Calculated properties

| Crystal | Symmetry | Functional | Result |
|---|---|---|---|
| La₂CoNiO₆ | R-3 | PBE+U | cell volume V (hexagonal axes) 350.4 Å³; number of atoms in the cell 30; volume per atom 11.68 Å³ |
| BaMg₂Pb | P4/mmm | DFT-PBEsol | conventional cell volume (Z = 1) 124.6 Å³ |
| low-pressure magnesium boron nitride | - | DFT-r2SCAN | cell volume V 173.2 Å³; number of formula units Z 2 |
| ZnAl₄As₄Se | R3m | r2SCAN+rVV10 | unit-cell volume (hexagonal axes) 680.1 Å³; number of formula units Z 3; volume per atom 22.67 Å³ |
| Mn₆Fe₄Ge₃Si₃ | P-62m | DFT-r2SCAN | unit cell volume 206.4 Å³; number of atoms in the cell 16; volume per atom 12.90 Å³ |
| CdAl4SbAs3Se | Pm | DFT-HSE06 | unit-cell volume (Z = 2) 502.4 Å³ |
| Mo₃C₂P | R32 | DFT-PBEsol | unit cell volume (hexagonal axes, 18 atoms) 208.5 Å³ |
| Cd₂SSe | Pmn2₁ | Stillinger-Weber (force field) | unit cell volume (8 atoms) 209.8 Å³; volume per atom 26.23 Å³ |
| C10H34N4Rb2O22P4 | P-1 | rVV10 | unit cell volume 728.9 Å³; number of formula units Z 1 |
| Zr₂Pt | Immm | DFT-r2SCAN | unit cell volume 119.6 Å³; number of atoms in the cell 6 |
| SrCaZr₂O₆ | P4/mmm | DFT-PBEsol | volume of the unit cell 139.3 Å³; number of atoms in the cell 10 |
| V₄AuC₂S | P-6m2 | DFT-r2SCAN | conventional cell volume (8 atoms) 94.46 Å³ |